DFT results

MnPd3Pt2 [Cmmm] | r2SCAN meta-GGA | unit cell volume 179.0 Å³ | number of atoms in the cell 12 | volume per atom 14.92 Å³
K3Li3P2 [R-3m] | r2SCAN meta-GGA | unit cell volume (hexagonal axes) 639.0 Å³ | number of atoms in the cell 24